TiNiK2S4 (space group C2/c, monoclinic) by r2SCAN+rVV10 → electron DOS mass m_de 18 m_e, CB effective density of states at 300 K 2e+21 cm⁻³, ΔE to next CB (same spin) 0.00 eV, hole effective mass 10 m_e, hole DOS effective mass 10 m_e, effective density of states in the valence band at 300 K 8e+20 cm⁻³
Mg6WO8 (space group Cmmm) by r2SCAN with independent particles and G0W0's gap → ion-clamped dielectric constant within the independent-particle approximation (IPA) 3.56, maximum theoretical power conversion efficiency (PCE) of a solar absorber layer 500 nm thick 2.6 %, absorption coefficient at 589 nm 0.00 per μm
InZn2Ba4 (space group R-3m, rhombohedral) by PET-OMAD-S (machine-learned potential) → formation energy per atom -0.16 eV/atom
NpY2Rb2Se6 (space group C2/m, monoclinic) by r2SCAN+rVV10 → stiffness coefficient c11 71.3 GPa, stiffness coefficient c12 20.4 GPa, stiffness coefficient c13 16.2 GPa, stiffness coefficient c22 73.2 GPa, stiffness coefficient c23 16.8 GPa, stiffness coefficient c33 47.1 GPa
SrMgTiPt2 (space group I-4m2) by r2SCAN meta-GGA → real part of the dielectric function at 633 nm 1.1, dielectric loss factor ε″ at 633 nm wavelength 16
ordered Mg0.25Hg0.75S (space group R3m, rhombohedral) by PET-MAD-S 1.6 (machine-learned potential) → shear modulus (VRH average) 13.78 GPa, Young's modulus (Voigt–Reuss–Hill average) 38.15 GPa, C11 78.02 GPa, C12 46.21 GPa, C13 40.48 GPa, C33 84.80 GPa
Au2CaGe2 (space group I4/mmm, tetragonal) by r2SCAN meta-GGA → DOS at E_F with SOC 0.28 per eV per atom
ordered IrGa0.25Al0.75 (space group P4/mmm, tetragonal), 193Ir Mössbauer spectroscopy by r2SCAN meta-GGA → mean IS (vs. metallic Ir) -0.73 mm/s
Sr2Zn2Bi3 (space group Cmcm) by r2SCAN+rVV10 → Zn-site V_zz -3.79 ×10²¹ V/m², Zn quadrupolar asymmetry parameter η_Q 1, magnitude of the Zn quadrupole coupling constant 11.2 MHz, frequency of the uppermost Zn NQR line 2.96 MHz
Ni5SiTe2(001) (space group I4/mmm, tetragonal), slab: large by r2SCAN meta-GGA → DFT-r2SCAN adsorption energy of atomic oxygen 2.62 eV
Pd6FeZr (space group P4/mmm, tetragonal) by DFT (PBEsol) → 300 K current-weighted mean free path of conduction electrons 24 nm, current spin polarization (majority spin positive) 56 %
TiBa4P4 (space group P-43n, cubic), temperature: 600 K by r2SCAN+rVV10 → frequency at which the normalised accumulated lattice thermal conductivity reaches 50% 27 cm-1, frequency at which the normalised accumulated lattice thermal conductivity reaches 90% 43 cm-1